DFT results

compound, space group, theory, crystallographic density D_x [g/cm3], energy relative to competing phases [meV per atom], cohesive energy E_c [eV per atom], density of states at the Fermi energy [per eV per atom]
Sb1 Te4 Th5, No. 123, r2SCAN+rVV10, 10.47, 13, 5.68, 0.49